Simulation summary

r2SCAN meta-GGA gives BiNi$_2$O$_4$ (space group Fd$\bar{3}$m) a color coordinate difference a* − b* of 7.4.